compound, symmetry, functional, result
orthorhombic Sb2Se3, Pnma, PET-MAD-S 1.6+D3(BJ) (machine-learned potential), volume of the unit cell (Z = 4) 557.2 Å³
monoclinic Ag4NaKS3, Cm, PBEsol, volume of the unit cell 754.6 Å³; number of atoms in the cell 36
trigonal ordered In0.625Ga0.375Se, P3m1, PET-OMAD-S+D3(BJ) (machine-learned potential), volume of the unit cell (16 atoms) 409.1 Å³; volume per atom 25.57 Å³
rhombohedral In5NAs2Sb2, R3m, MACE-MPA-0 (machine-learned potential), "volume of the unit cell (hexagonal axes, Z = 3) 876.5 Å³"
triclinic C12H14O4S3, P-1, r2SCAN+rVV10, volume of the unit cell 648.1 Å³; number of formula units Z 2
MnPt3Zn2, P4/mmm, r2SCAN, volume of the unit cell 86.04 Å³; number of formula units Z 1
MgZnSnO4, Pmc21, MACE-MPA-0 (machine-learned potential), volume of the unit cell 166.7 Å³; number of formula units Z 2
orthorhombic Ag2CsPSe3S, Ama2, r2SCAN, volume of the unit cell (Z = 4) 983.4 Å³; volume per atom 30.73 Å³